AmPt (No. 63) / r²SCAN / interband ε2 (0.5 eV) 46 / interband ε2 (0.75 eV) 30 / interband ε2 (1 eV) 25 / interband ε2 (1.25 eV) 23 / interband ε2 (1.5 eV) 21 / interband ε2 (2 eV) 17